Calculations on C at the As position (C_As) in CuAu-ordered AlInAs2 (growth conditions giving the lowest defect formation energy) with r2SCAN+rVV10 with HSE06 band edges yield an E_f(q = 0, EF = E_VBM) of 2.45 eV and an E_f(q = -1, EF = E_VBM) of 2.49 eV.